DFT results

* tetragonal Ca$_{2}$Au$_{7}$Ge (space group P$\bar{4}$m2): r2SCAN meta-GGA unit cell volume (Z = 1) 210.7 Å³, volume per atom 21.07 Å³
* orthorhombic OsOCl$_{2}$ (space group Immm): r2SCAN+rVV10 conventional cell volume (8 atoms) 145.8 Å³
* tetragonal Be (space group P4$_{2}$/mnm): DFT (PBE) unit cell volume 31.63 Å³, number of atoms in the cell 4
* Y4InGaN2 (space group P-6m2): BEEF-vdW conventional cell volume (8 atoms) 166.4 Å³